Simulation summary

Q: What does r2SCAN+U+rVV10 give for cesium chromium trichloride (No. 15)?
A: The magnitude of CQ(Cr) is 24.9 MHz and the position of the highest-frequency peak in the chromium NQR spectrum is 12.8 MHz.

Task: estimate the r2SCAN+rVV10 result for Tl2BiP2S7 (No. 15).
Answer: C11 57.2 GPa, C12 15.3 GPa, C13 5.4 GPa, C22 53.5 GPa, C23 11.2 GPa and C33 32.6 GPa

Task: estimate the r2SCAN with HSE06 band edges result for Fe on the Al site (Fe_{Al}) in Al17O21N3 (No. 1) (Wyckoff site 1a, (x, y, z) = (0.0, 1.0, 0.51), atomic chemical potentials minimizing the defect formation energy).
Answer: defect formation energy at the valence band maximum (q = 0) 2.45 eV, defect formation energy at the valence band maximum (q = -1) 5.13 eV and defect formation energy at the valence band maximum (q = -2) 10.70 eV

Q: What does r2SCAN give for ScCoIrAl (No. 216)?
A: The solar absorptance at zero transmittance is 44 %, the daylight transmission at 10 nm thickness is 30 % and the mean imaginary dielectric constant ε₂ due to interband transitions at wavelengths of 800 to 2500 nm is 49.